Task: estimate the r²SCAN+rVV10 result for tetragonal Ca2KCs2Cl7 in I4/mmm, #139.
Answer: magnitude of C_Q(K) 0.264 MHz, highest K NQR frequency 0.132 MHz, zz component of the Ca electric-field-gradient tensor in its principal axis system -0.41 ×10²¹ V/m², η_Q(Ca) 0.00, magnitude of C_Q(Ca) 0.400 MHz and highest Ca NQR frequency 0.086 MHz

Q: What does DFT (r2SCAN) give for orthorhombic BiPd3Sb2 in Cmcm, #63?
A: The magnitude of C_Q(Sb) is 45.4 MHz and the highest Sb NQR frequency is 13.3 MHz.

Task: estimate the DFT (r2SCAN) result for monoclinic Sc4SbAsTe2 in P2/m, #10.
Answer: magnitude of C_Q(As) 4.04 MHz and highest As NQR frequency 2.08 MHz

Task: estimate the DFT (r2SCAN) result for tetragonal AgVZr in P4/nmm, #129.
Answer: magnitude of C_Q(V) 2.57 MHz, highest V NQR frequency 0.493 MHz, zz component of the Ag electric-field-gradient tensor in its principal axis system -1.90 ×10²¹ V/m² and η_Q(Ag) 0.09

Task: estimate the r²SCAN+U result for monoclinic NiSr2SbO6 in C2/m, #12.
Answer: magnitude of C_Q(Ni) 8.70 MHz, highest Ni NQR frequency 4.35 MHz, zz component of the Sb electric-field-gradient tensor in its principal axis system -9.74 ×10²¹ V/m², η_Q(Sb) 0.09, magnitude of C_Q(Sb) 128 MHz and highest Sb NQR frequency 38.3 MHz

Task: estimate the DFT (r2SCAN) result for monoclinic SnIn2Mg2 in C2/c, #15.
Answer: magnitude of C_Q(In) 102 MHz, highest In NQR frequency 16.3 MHz, zz component of the Sn electric-field-gradient tensor in its principal axis system 9.70 ×10²¹ V/m² and η_Q(Sn) 0.05

Q: What does DFT (r2SCAN) give for tetragonal Ga7PdSr2 in P-4m2, #115?
A: The magnitude of C_Q(Pd) is 23.3 MHz and the highest Pd NQR frequency is 6.98 MHz.

Q: What does r²SCAN+U give for Ba2SrY2Cu2PtO10 in C2/m?
A: The magnitude of C_Q(Sr) is 38.6 MHz, the highest Sr NQR frequency is 6.16 MHz, the zz component of the Y electric-field-gradient tensor in its principal axis system is -5.69 ×10²¹ V/m², the η_Q(Y) is 0.76, the zz component of the Cu electric-field-gradient tensor in its principal axis system is -8.26 ×10²¹ V/m² and the η_Q(Cu) is 0.14.

Q: What does r²SCAN+U+rVV10 give for rhombohedral MnZnBr4 in R-3m, #166?
A: The magnitude of C_Q(Mn) is 0.922 MHz and the highest Mn NQR frequency is 0.267 MHz.

Q: What does DFT (r2SCAN) give for monoclinic CuCeCaS4 in P2_1/m, #11?
A: The magnitude of C_Q(Cu) is 22.6 MHz and the highest Cu NQR frequency is 12.7 MHz.

Q: What does r²SCAN+U+rVV10 give for rhombohedral CoLi3Na3Br8 in R-3m, #166?
A: The magnitude of C_Q(Li) is 0.0081 MHz, the highest Li NQR frequency is 0.0044 MHz, the zz component of the Co electric-field-gradient tensor in its principal axis system is 7.69 ×10²¹ V/m², the η_Q(Co) is 0.00, the magnitude of C_Q(Co) is 78.1 MHz and the highest Co NQR frequency is 16.7 MHz.

Task: estimate the r²SCAN+rVV10 result for monoclinic BiSc6Sb2Te3 in C2/m, #12.
Answer: magnitude of C_Q(Sb) 6.51 MHz and highest Sb NQR frequency 1.89 MHz

Q: What does r²SCAN+rVV10 give for orthorhombic InRb2CsAs2 in Ibam, #72?
A: The magnitude of C_Q(Rb) is 21.9 MHz, the highest Rb NQR frequency is 11.5 MHz, the zz component of the In electric-field-gradient tensor in its principal axis system is -1.03 ×10²¹ V/m², the η_Q(In) is 0.89, the magnitude of C_Q(In) is 19.3 MHz and the highest In NQR frequency is 3.00 MHz.

Q: What does r²SCAN+U+rVV10 give for rhombohedral MnCa3I8 in R-3m, #166?
A: The magnitude of C_Q(Mn) is 0.588 MHz and the highest Mn NQR frequency is 0.176 MHz.

Q: What does DFT (r2SCAN) give for MgZrSb in I4/mmm?
A: The magnitude of C_Q(Zr) is 20.6 MHz, the highest Zr NQR frequency is 5.50 MHz, the zz component of the Sb electric-field-gradient tensor in its principal axis system is -9.05 ×10²¹ V/m², the η_Q(Sb) is 0.00, the magnitude of C_Q(Sb) is 119 MHz and the highest Sb NQR frequency is 35.6 MHz.

Q: What does r²SCAN+rVV10 give for MnIn2AlSe6 in C2/c?
A: The magnitude of C_Q(In) is 124 MHz, the highest In NQR frequency is 19.5 MHz, the zz component of the Al electric-field-gradient tensor in its principal axis system is 0.17 ×10²¹ V/m², the η_Q(Al) is 0.59, the magnitude of C_Q(Al) is 0.590 MHz and the highest Al NQR frequency is 0.167 MHz.